{"compound": "BaSrLaWO6", "space_group": "#2", "method": "r2SCAN+U", "magnitude of the W spin magnetic moment with spin-orbit coupling [μ_B]": 0.42, "net spin magnetic moment including spin–orbit interaction [μB per formula unit]": 0.97}
{"compound": "K3UGe2O8", "space_group": "#164", "method": "r2SCAN+U", "magnitude of the U spin magnetic moment with spin-orbit coupling [μ_B]": 0.83}
{"compound": "RaOs2F12", "space_group": "P-1", "method": "r2SCAN+rVV10", "magnitude of the Os spin magnetic moment with spin-orbit coupling [μ_B]": 1.29}
{"compound": "Fr2CrCl5·4H2O", "space_group": "#15", "method": "r2SCAN+U", "magnitude of the Cr spin magnetic moment with spin-orbit coupling [μ_B]": 2.47, "net spin magnetic moment including spin–orbit interaction [μB per formula unit]": 3.00}
{"compound": "Li6Gd2UN6", "space_group": "P-31m", "method": "DFT (r2SCAN)", "magnitude of the Gd spin magnetic moment with spin-orbit coupling [μ_B]": 6.87}
{"compound": "CoPt", "space_group": "R-3m", "method": "DFT (r2SCAN)", "magnitude of the Co spin magnetic moment with spin-orbit coupling [μ_B]": 2.09, "magnitude of the Pt spin magnetic moment with spin-orbit coupling [μ_B]": 0.26, "net spin magnetic moment including spin–orbit interaction [μB per formula unit]": 2.22}
{"compound": "Zn2CoWO6", "space_group": "#146", "method": "r2SCAN+U", "magnitude of the Co spin magnetic moment with spin-orbit coupling [μ_B]": 2.60}
{"compound": "VNi4Ir", "space_group": "#63", "method": "DFT (r2SCAN)", "magnitude of the V spin magnetic moment with spin-orbit coupling [μ_B]": 0.41, "magnitude of the Ni spin magnetic moment with spin-orbit coupling [μ_B]": 0.29, "magnitude of the Ir spin magnetic moment with spin-orbit coupling [μ_B]": 0.21, "net spin magnetic moment including spin–orbit interaction [μB per formula unit]": 0.78}